orthorhombic MgSi2B12 (Pnma), gallium dopant on a silicon site, 4c position, (x, y, z) = (0.08, 0.25, 0.87) by r²SCAN with HSE06 band edges => acceptor ionization energy (0/-) 1.17 eV, trap depth E_c − E_t (0/-) 1.47 eV
tetragonal calcium tungstate (I4_1/a), fluorine dopant on an oxygen site by HSE06 => trap level E_t − E_v (+/0) 4.08 eV, donor ionization energy (+/0) 1.61 eV
Ag2MgSiSe3S (Cm), N on S's site by HSE06 (remark: further charges may be stable) => acceptor ionization energy (0/-) 0.10 eV, trap depth E_c − E_t (0/-) 1.80 eV
rhombohedral cesium hexafluorobismuthate (R-3), tin dopant on a bismuth site by DD-RSH-CAM (remark: further charges may be stable) => acceptor ionization energy (0/-) 4.86 eV, trap depth E_c − E_t (0/-) 4.20 eV
monoclinic hafnium oxide, defect pair of a vacancy on the hafnium sublattice and a niobium dopant on a hafnium site by HSE06 (remark: Nb_Hf–v_Hf(-4) may not be converged; Nb_Hf–v_Hf can rearrange into a lower defect) => trap level E_t − E_v (3-/4-) 4.74 eV, trap depth E_c − E_t (3-/4-) 0.95 eV
θ-alumina, defect pair of a hafnium dopant on an aluminum site and a fluorine dopant on an oxygen site by r2SCAN => trap level E_t − E_v (2+/0) 3.97 eV, acceptor ionization energy (0/-) 4.49 eV, trap level E_t − E_v (-/2-) 5.30 eV
rhombohedral Cd4TeSe3 (R3m), holmium dopant on a cadmium site, 3a position with (x, y, z) = (0, 0, 0.49) by HSE06 (remark: 4f levels left out) => trap level E_t − E_v (+/0) 0.90 eV, donor ionization energy (+/0) 0.01 eV
RbLaW2O8 (C2/m), Zr on La's site by r²SCAN with HSE06 band edges (remark: further charges may be stable) => trap level E_t − E_v (+/0) 4.34 eV, acceptor ionization energy (0/-) 4.45 eV